crystal & space group & method & first phonon band gap edge ratio from r2SCAN (upper/lower, 1 when there is no gap) & zero-point energy (ZPE) calculated with r2SCAN [meV atom⁻¹] & DFT (r2SCAN) vibrational entropy at T = 298 K [J/(mol K)] \\
\hline
ordered GeTe0.4S1.6 & I-4 & r2SCAN, harmonic & 1.13 & 38.7 & 96.3 \\
Hf2ZrN4 & Cmcm & r2SCAN, harmonic & 1 & 67.3 & 138.6 \\